Simulation summary

Within r²SCAN+U+rVV10, VSe2O6 [P4cc] (remark: the magnetic order is undecided) is found to have a net magnetic moment per formula unit of 0.50 μB.

Sr<sub>3</sub>Ni<sub>2</sub>In<sub>3</sub> [Cmcm, no. 63] was studied in r2SCAN, where its net magnetic moment per formula unit equals 0.00 μB.